Calculated properties

r2SCAN+D4 gives Ti2RhIrBi2 in P-4m2 a total spin moment of 0.00 μB/formula unit. r2SCAN gives ZrW7 in P4/mmm a total spin moment of 0.00 μB/formula unit. r2SCAN+rVV10 gives LaSb2O4I in P4/mmm a total spin moment of 0.00 μB/formula unit. PBEsol gives Co2Rh5Pt in I4/mmm (remark: another spin order may be lower) a total spin moment of 5.87 μB/formula unit. optB86b-vdW+SOC gives Ba2PtCoSb2 in P-6m2 (remark: another spin order may be lower) a total spin moment of 1.56 μB/formula unit. optB86b-vdW predicts that Fe2Pt3Pd7 in C2/m (remark: another spin order may be lower) has a total spin moment of 9.19 μB/formula unit. r2SCAN predicts that PtAu2ZrO5 in Pm has a total spin moment of 0.05 μB/formula unit. r2SCAN predicts that CuFeSc2O5 in P-6m2 has a total spin moment of 0.00 μB/formula unit. r2SCAN gives Ra2RhO5 in Pnma a total spin moment of 0.00 μB/formula unit. PBE gives Sr2ZrRuO6 in P4/mmm (remark: another spin order may be lower) a total spin moment of 2.13 μB/formula unit. PBEsol gives FeCoNi in P3m1 (remark: another spin order may be lower) a total spin moment of 4.71 μB/formula unit. HSE06 predicts that Na2MgGeO4 in I-4 has a total spin moment of 0.00 μB/formula unit. HSE06 gives LiMg4InS6 in C2/m a total spin moment of 0.00 μB/formula unit. B3LYP predicts that Li5Al3B2Te10 in P1 has a total spin moment of 0.00 μB/formula unit. PBE predicts that Fe4O4(P2O7) in C2 has a total spin moment of 0.00 μB/formula unit. r2SCAN+rVV10 gives AuSn3 in I-42m a total spin moment of 0.00 μB/formula unit. r2SCAN+U predicts that WMoO6 in C2 has a total spin moment of 0.00 μB/formula unit. r2SCAN+rVV10 predicts that KCaH3 in Pm-3m has a total spin moment of 0.00 μB/formula unit. HSE06 gives LiIn5S8 in F-43m a total spin moment of 0.00 μB/formula unit. r2SCAN gives TiCrC2 in R-3m (remark: the magnetic order is undecided) a total spin moment of 1.78 μB/formula unit. r2SCAN+rVV10 predicts that copper antimony ditelluride (CuSbTe2) in R-3m has a total spin moment of 0.00 μB/formula unit. r2SCAN+U gives MgNi4O8 in R-3m a total spin moment of 0.00 μB/formula unit. r2SCAN predicts that YAg3S3 in R-3 has a total spin moment of 0.00 μB/formula unit. r2SCAN predicts that CoRu3 in P6_3/mmc has a total spin moment of 0.00 μB/formula unit.